Calculated properties

r2SCAN run on LuReN2 (I-42d) finished: net spin moment = 0.0 Bohr magnetons per atom
r2SCAN run on ordered SrYAuSe₁.₅S₁.₅ (Pm) (remark: doubtful) finished: hole effective mass mh* harmonically averaged over directions = 0.721 m₀
r2SCAN run on Ra₂MgMoO₆ (Fm3̄m) (remark: without LO-TO splitting) finished: top zone-centre optical mode = 745 cm^-1
r²SCAN+rVV10 with HSE06 band edges run on cubic PbTiO₃ (100)/rhombohedral TlBiS₂ (011̄2) finished: valence band step from TlBiS₂ to PbTiO₃ = -1.57 eV, conduction band step from TlBiS₂ to PbTiO₃ = 0.742 eV